First-principles data

Fe5Al4 (space group I4/mmm) was studied in DFT-r2SCAN, where its total magnetic moment equals 12.44 μB/formula unit. Ag3As2O7 (space group P21/c) was studied in DFT-r2SCAN, where its total magnetic moment equals 1.00 μB/formula unit. LiInGeTe4 (space group I-4) was studied in r²SCAN+rVV10, where its total magnetic moment equals 0.00 μB/formula unit. Within DFT-r2SCAN, V8O (space group I4/mmm) is found to have a total magnetic moment of 0.00 μB/formula unit. Within r²SCAN+U, Mg3CoO4 (space group I4/mmm) is found to have a total magnetic moment of 0.00 μB/formula unit. NaLi2Mg6Ga3Te12 (space group P1) was studied in r²SCAN+rVV10, where its total magnetic moment equals 0.00 μB/formula unit. Within DFT-PBEsol, Ba5Zn3Al2Bi (space group P-6m2) is found to have a total magnetic moment of 0.00 μB/formula unit. Within DFT-r2SCAN, Co5Cu2Ag7 (space group P4/mmm) (remark: another spin order may be lower) is found to have a total magnetic moment of 9.64 μB/formula unit. Within DFT-r2SCAN, LaIr2In7 (space group I4/mmm) is found to have a total magnetic moment of 0.00 μB/formula unit. Within DFT (LDA), VSn4S9Se (space group P3m1) (remark: another spin order may be lower) is found to have a total magnetic moment of 1.02 μB/formula unit. TiCu2Al (space group P4/mmm) was studied in DFT-PBEsol (remark: another spin order may be lower), where its total magnetic moment equals 0.63 μB/formula unit. Within DFT-r2SCAN, Ca2SnGeTe4 (space group R-3m) is found to have a total magnetic moment of 0.00 μB/formula unit.